First-principles data

We ran r²SCAN on rubidium calcium beryllium sulfide (Rb2CaBe2S4) [#12] and found that its electron effective mass along the b axis is 0.29 m_e, its electron effective mass at 11° from the normal to the ab plane is 1.0 m_e and its electron effective mass at 11° from the a axis is 4.8 m_e.
We ran r²SCAN+U on YNi2SbO6 [#146] and found that its electron mass m* in the basal (ab) plane is 0.43 m_e and its electron mass parallel to the c-axis is 0.47 m_e.
When nickel indium gallium fluoride (NiInGaF6) [#149] is calculated with r²SCAN+U, the electron mass m* in the basal (ab) plane is 4.5 m_e and the electron mass parallel to the c-axis is 3.6 m_e.
We ran r²SCAN+U+rVV10 on rubidium vanadium bromide (Rb3VBr7) [#8] and found that its a-axis electron effective mass is 1.6 m_e, its electron effective mass along the b axis is 2.0 m_e and its effective mass of electrons along the ab-plane normal is 40 m_e.
We ran r²SCAN+rVV10 on RbTlWS4 [P21/m] and found that its electron effective mass along the b axis is 0.69 m_e, its electron effective mass at 12° from the a axis is 1.2 m_e and its electron effective mass at 12° from the normal to the ab plane is 7.0 m_e.
We ran r²SCAN on lithium titanium tin oxide (Li4TiSnO6) [#5] and found that its electron effective mass at 6° from the a axis is 1.7 m_e, its electron effective mass along the b axis is 1.9 m_e and its electron effective mass at 6° from the normal to the ab plane is 15 m_e.
When lithium copper fluoride (LiCuF4) [#12] is calculated with r²SCAN, the electron effective mass along the b axis is 0.75 m_e, the electron effective mass m_e* at 20° to [101] is 1.9 m_e and the electron effective mass m_e* at 18° to [10−1] is 48 m_e.
We ran r²SCAN+U on strontium iron tungsten oxide (Sr5Fe4WO15) [#12] and found that its electron effective mass at 16° from the a axis is 0.56 m_e, its electron effective mass along the b axis is 0.61 m_e and its electron effective mass at 16° from the normal to the ab plane is 1.5 m_e.